{"compound": "Ti₃HgC", "space_group": "Pm3̄m", "method": "linear response in PBEsol", "λ": 0.30}
{"compound": "La₆PbBi", "space_group": "Fm3̄m", "method": "linear response in PBEsol", "λ": 0.99}
{"compound": "Zn₈Al", "space_group": "R3̄m", "method": "linear response in r2SCAN", "λ": 0.48}
{"compound": "BaPtGe₃", "space_group": "I4mm", "method": "linear response in PBEsol", "λ": 0.35}
{"compound": "DyRhBi", "space_group": "F4̄3m", "method": "linear response in PBEsol", "λ": 0.55}
{"compound": "La₂RhPtP₂", "space_group": "P6̄m2", "method": "linear response in PBEsol", "λ": 0.48}
{"compound": "Sr₂Rh₅B₄", "space_group": "Fmmm", "method": "linear response in PBEsol", "λ": 0.61}
{"compound": "LiZrRuSn", "space_group": "F4̄3m", "method": "linear response in PBEsol", "λ": 0.78}